Calculated properties

a-Si0.38Ba0.28Pb0.22Te0.12O1.5
functional: r2SCAN+rVV10
remark: a learned potential made the glass
density: 5.16 g cm⁻³

GaIn3Sb3As in Pmm2
functional: DFT (r2SCAN)
density: 5.570 g cm⁻³
mean nearest-neighbour (NN) spacing: 2.678 Å
cell parameter a: 4.474 Å
lattice constant b: 9.017 Å
unit-cell parameter c: 6.314 Å
⟨d_NN⟩ (In site, 4-fold coordination): 2.792 Å

Ba2YV3O8 in Pmmm
functional: r2SCAN+U
density: 5.86 g cm⁻³

a-S0.54Ge0.46
functional: r2SCAN+rVV10
remark: a learned potential made the glass
density: 3.470 g cm⁻³
elastic modulus: 31.266 GPa
average coordination number Z: 2.880
mean bond distance: 2.318 Å
E_form: -0.200 eV/atom

realgar (arsenic monosulfide)
functional: r2SCAN+rVV10
density: 3.55 g cm⁻³
energy above the convex hull of competing phases: 24 meV atom⁻¹
energy of cohesion: 3.21 eV/atom
experimental value: density 3.48 g/cm³ (realgar)

Bi3O4 in P-1, triclinic
functional: r2SCAN+rVV10
density: 9.47 g cm⁻³
energy above the convex hull of competing phases: 95 meV atom⁻¹
energy of cohesion: 3.91 eV/atom

amorphous Si38Al5Te57 oxide
functional: r2SCAN+rVV10
remark: a learned potential made the glass
density: 4.371 g cm⁻³
elastic modulus: 52.758 GPa
mean cation coordination number: 4.035
mean bond distance: 1.818 Å
E_form: -1.875 eV/atom

IrCu2Al in P2/m, monoclinic
functional: DFT (r2SCAN)
density: 11.24 g cm⁻³
mean nearest-neighbour (NN) spacing: 2.535 Å
cell parameter a: 4.170 Å
lattice constant b: 2.883 Å
unit-cell parameter c: 4.340 Å
conventional-cell β: 101.3 deg

K2CaZnF6 in Fm-3m, cubic
functional: DFT (r2SCAN)
density: 3.280 g cm⁻³
mean nearest-neighbour (NN) spacing: 2.232 Å
cell parameter a: 8.447 Å
⟨d_NN⟩ (K site, 12-fold coordination): 2.988 Å

Hf16N in P-3m1, trigonal, without spin polarization
functional: DFT (r2SCAN)
density: 13.20 g cm⁻³
energy of cohesion: 6.52 eV/atom
DOS at E_F: 0.555 per eV per atom

Li15CuNi4(PO4)8 in P1, triclinic
functional: r2SCAN+U
density: 2.96 g cm⁻³
energy above the convex hull of competing phases: 43 meV atom⁻¹

V4ZnSi3 in I4/mmm, tetragonal
functional: DFT (r2SCAN)
density: 5.71 g cm⁻³
energy above the convex hull of competing phases: 246 meV atom⁻¹
energy of cohesion: 4.54 eV/atom
DOS at E_F: 0.61 per eV per atom